Computed values

HSE06+D3(BJ) run on 3R-tungsten diselenide (R3m) finished: cell volume (hexagonal axes, 9 atoms) = 170.2 Å³, volume per atom = 18.91 Å³
GGA-PBEsol run on CdIrNiPb (F-43m) finished: conventional cell volume = 265.8 Å³, number of formula units Z = 4
r²SCAN run on Pb2OClF (Cmme) finished: volume of the conventional unit cell (20 atoms) = 420.8 Å³
DFT-LDA run on GaB5N3P3 (P3m1) finished: unit cell volume (12 atoms) = 113.8 Å³, volume per atom = 9.481 Å³